Within r²SCAN, the (110) facet of Fe₂La₂NP₂ (space group C2/m) (10.4 Å thin film) is found to have a surface energy per unit area of 1.4 J/m^2.
Within r²SCAN, the (101) facet of Ba₂Sb₂Te₅ (space group P2₁) (remark: may be polar) is found to have a surface energy per unit area of 0.3 J/m^2.
The (134̄1) facet of Ag₃BaO₁₂Ta₃Zn (space group R3̄) was studied in r²SCAN, where its surface energy per unit area equals 0.9 J/m^2.
The (100) surface of CdSe (space group Fm-3m) was studied in r²SCAN, where its surface energy per unit area equals 0.3 J/m^2.
Within r²SCAN, the (102) facet of chalcopyrite lithium gallium telluride is found to have a surface energy per unit area of 0.4 J/m^2.
Within r²SCAN, the (010) facet of IrK₂Na₂O₄ (space group P2₁/c) (terminated by 2 O over 2 Na) is found to have a surface energy per unit area of 0.7 J/m^2.
The (111) facet of AlPtSi (space group Cmce) was studied in r²SCAN, where its surface energy per unit area equals 1.4 J/m^2.
Within r²SCAN, the (110) surface of half-Heusler YAuSn (space group F-43m) (ending in YAuSn over YAuSn) is found to have a surface energy per unit area of 1.4 J/m^2.
Within r²SCAN, the (100) facet of Heusler AlCo₂Ta (terminated by half a layer of Co over TaAl) is found to have a surface energy per unit area of 3.3 J/m^2.
The (311) facet of L21 Fe₂GaTi was studied in r²SCAN, where its surface energy per unit area equals 1.8 J/m^2.
The (101̄1) facet of hafnium(IV) nitride (space group P6₃/m) was studied in r²SCAN (remark: perhaps lowered by a distortion), where its surface energy per unit area equals 1.5 J/m^2.
The (1-10) surface of Hg8Bi (space group P-1) was studied in r²SCAN+rVV10 (remark: perhaps lowered by a distortion), where its surface energy per unit area equals 0.5 J/m^2.
Within HISS, the (100) surface of CaLa4Te5 (space group I4/mmm) (9.0 Å film) (remark: doubtful: it includes the strain energy of another functional's geometry) is found to have a surface energy per unit area of 0.7 J/m^2.
The (001) surface of Pb3Sn (space group P-4m2) was studied in r²SCAN, where its surface energy per unit area equals 0.3 J/m^2.
Within r²SCAN, the (110) surface of Nd2Rh4Sn3 (space group Cmce) is found to have a surface energy per unit area of 1.2 J/m^2.
The (110) facet of olivine iron(III) phosphate (terminated by half a layer of O over Fe, half a layer of O and P) was studied in r²SCAN+U, where its surface energy per unit area equals 1.0 J/m^2.
Within r²SCAN, the (001) facet of Cr₂Zr (space group Cmcm) (terminated by half a layer of Cr over Zr) is found to have a surface energy per unit area of 2.2 J/m^2.
The (211) facet of AlOs₄Si₃ (space group Im3̄m) was studied in GGA-PBEsol, where its surface energy per unit area equals 2.6 J/m^2.
Within r²SCAN, the (213) facet of kesterite CZGS (space group I4̄) (remark: may be polar) is found to have a surface energy per unit area of 0.6 J/m^2.
The (110) facet of α-PbO2-type stannic oxide (space group Pbcn) (3.7 Å thin film) was studied in LDA (remark: doubtful: it includes the strain energy of another functional's geometry), where its surface energy per unit area equals 1.4 J/m^2.
Within r²SCAN, the (112̄0) facet of TiU₂ (space group P6/mmm) is found to have a surface energy per unit area of 2.2 J/m^2.
Within r²SCAN+rVV10, the (110) surface of Ca4P2O (space group I4/mmm) is found to have a surface energy per unit area of 0.9 J/m^2.
The (110) facet of BaPdS₂ (space group Cmcm) (17.0 Å thin film) was studied in HSEsol (remark: doubtful: it includes the strain energy of another functional's geometry), where its surface energy per unit area equals 0.4 J/m^2.
The (111) facet of Al₆HfTa (space group P4/mmm) was studied in r²SCAN, where its surface energy per unit area equals 1.9 J/m^2.